We ran r2SCAN on HfSiS (space group P4/nmm) and found that its bulk modulus is 140 GPa.